Computed values

crystal & symmetry & theory & renormalized Coulomb parameter μ* at a phonon frequency of 25 meV \\
\hline
γ-TiAl & P4/mmm, no. 123 & a calculation of the electrons' pair interaction (RPA screening on LDA's bands, with Morel-Anderson retardation) & 0.13 \\